Task: estimate the optB86b-vdW result for V6Pd3NiAg2 (C2/m, No. 12).
Answer: density of states within about 0.4 eV of the Fermi level 1.070 states/eV per atom

Q: What does PBEsol give for Pt2NiCu5 (C2/m)?
A: The volume is 12 Å³ per atom.

Q: What does r2SCAN give for HfNiAu (I4mm)?
A: The volume is 16 Å³ per atom.

Task: estimate the r2SCAN result for SnTa2O6 (C2/c, No. 15) (evaluated at temperature T = 600 K).
Answer: lattice thermal conductivity (a) 1.7 W/(m K), lattice thermal conductivity (b) 1.8 W/(m K) and lattice thermal conductivity (c) 2.5 W/(m K)

Q: What does r2SCAN+rVV10 give for C13H18BrNO2 (P-1)?
A: The gap slope with pressure is -115 meV/GPa, the theoretical gap slope with log volume is 1.38 eV, the theoretical least direct gap slope with log volume is 1.04 eV and the hydrostatic bulk modulus is 12.0 GPa.

Q: What does r2SCAN with HSE06's shift give for amorphous Sn72Zn28 oxide (remark: a learned potential made the glass)?
A: The refractive index at 633 nm is 2.085.

Q: What does r2SCAN+rVV10 give for C10H14Cu2I2N4Se2 (P2_1/c, No. 14)?
A: The energy of formation is -0.1 eV per atom.

Q: What does HSE06 give for a slab cut parallel to the (110) plane of SrCaPtAu (≈8 Å thick, Au → Ag substitution at the outermost Au sites)?
A: The density of states within about 0.2 eV of the Fermi level is 0.273 states/eV per atom.

Task: estimate the HSE06 + spin-orbit coupling result for the Al0.4375Ga0.5625Sb/In0.8125Al0.1875Sb interface, pseudomorphic on In0.3125Ga0.6875Sb(110).
Answer: electron barrier from the first layer into the second -0.0867 eV, hole barrier from the first layer into the second -0.248 eV, theoretical first layer's gap 0.840 eV and theoretical second layer's gap 0.504 eV

Task: estimate the r2SCAN result for amorphous Hf72Ta28 oxide (remark: a learned potential made the glass).
Answer: static dielectric constant 18.127

Q: What does r2SCAN give for Ti4AlSn (C2/m, No. 12)?
A: The states at the Fermi level is 0.56 per eV per atom.

Q: What does r2SCAN+rVV10 give for amorphous Hf51Al26Ti23 oxide (remark: a learned potential made the glass)?
A: The harmonic heat capacity (100 K) is 0.140 J/(g K), the harmonic heat capacity (150 K) is 0.218 J/(g K), the harmonic heat capacity (200 K) is 0.283 J/(g K), the harmonic heat capacity (250 K) is 0.333 J/(g K), the harmonic heat capacity (300 K) is 0.370 J/(g K) and the harmonic heat capacity (400 K) is 0.420 J/(g K).

Task: estimate the r2SCAN result for LuOsB4 (Pbam).
Answer: colour CIELAB (L*) 69, colour CIELAB (a*) 1, colour CIELAB (b*) -2 and colour CIELAB (C*) 2

Q: What does HSE06 give for migration of the C interstitial in rhombohedral yttrium oxyfluoride (-2 charge state) (remark: At the highest saddle the closed shell isn't the lowest electronic state; this method missed its lab check)?
A: The migration barrier (within the (0 0 1) plane) is 2.47 eV.

Q: What does r2SCAN+rVV10 give for Ba2SrCaTe4 (P2/m, No. 10)?
A: The elastic constant (C11) is 61.3 GPa, the elastic constant (C12) is 18.6 GPa, the elastic constant (C13) is 25.8 GPa, the elastic constant (C22) is 61.2 GPa, the elastic constant (C23) is 25.9 GPa and the elastic constant (C33) is 55.7 GPa.

Q: What does r2SCAN+rVV10 with HSE06 band edges give for a H_i center in Sr3BiN (Pm-3m, No. 221)?
A: The transition level above valence band (+1/0) is 0.92 eV and the transition level below conduction band (+1/0) is 0.01 eV.

Q: What does r2SCAN give for AgRu(PO4)2 (C2/m, No. 12)?
A: The net moment is 0.0 μB per atom.

Q: What does r2SCAN+rVV10 give for C7H4CoO2S (C2/c)?
A: The mean Bader basin volume (Co) is 10.8 Å³, the mean Bader basin volume (H) is 7.2 Å³, the mean Bader basin volume (C) is 10.2 Å³, the mean Bader basin volume (O) is 13.9 Å³ and the mean Bader basin volume (S) is 24.0 Å³.

Task: estimate the r2SCAN result for Pd14AuGe (Amm2, No. 38).
Answer: net spin moment (with spin-orbit coupling) 2.68 μB per formula unit

Task: estimate the r2SCAN result for NaThO(AsO4) (C2/c).
Answer: energy above hull 90 meV/atom, cohesive energy 5.55 eV/atom, density 5.04 g/cm³ and formation energy with spin-orbit coupling -2.540 eV/atom

Q: What does r2SCAN+rVV10 give for amorphous La2O3–ZrO2 (40.8 mol% La2O3, 59.2 mol% ZrO2) (remark: a learned potential made the glass; this method failed its lab check; its conductivities tend to be low)?
A: The Allen-Feldman thermal conductivity (600 K) is 0.866 W/(m K).

Q: What does r2SCAN + spin-orbit coupling give for TlHg2PaCl6 (Fm-3m, No. 225)?
A: The valence spin splitting is 0.00 meV, the valence spin splitting coefficient α is 0.00 eV Å, the conduction spin splitting is 0.00 meV and the conduction spin splitting coefficient α is 0.00 eV Å.

Q: What does r2SCAN give for VFeGe (Ima2, No. 46)?
A: The states at the Fermi level per eV per atom of its element (V 3d) is 1.01, the states at the Fermi level per eV per atom of its element (Fe 3d) is 0.66, the states at the Fermi level per eV per atom of its element (Ge 4s) is 0.012 and the states at the Fermi level per eV per atom of its element (Ge 4p) is 0.098.

Q: What does r2SCAN + spin-orbit coupling give for In3GaO6 (Cmc2_1, No. 36) (remark: The undoped crystal's own electrons and holes change the coefficient by 10 μV/K or more up to 10¹⁸ per cm³ at 900 K, and the second set's often at heavier doping and lower temperature too. Those values hang on the gap, and on giving electrons and holes the same relaxation time. r2SCAN usually makes a gap too narrow. HSE06 gives these bands a gap of 2.24 eV)?
A: The undoped Seebeck coefficient (900 K) is -602 μV/K.